First-principles data

Within r2SCAN, AcLu2LaTe6 in Amm2 is found to have a crystallographic density Dx of 7.27 g/cm^3, an E_compound − E_competing phases of 3 meV atom⁻¹ and an energy of cohesion of 4.71 eV/atom. PbPtRhSb in P3m1 was studied in r2SCAN, where its crystallographic density Dx equals 12.65 g/cm^3, its E_compound − E_competing phases equals 52 meV atom⁻¹, its energy of cohesion equals 4.48 eV/atom and its total density of states (TDOS) at EF equals 0.46 per eV per atom.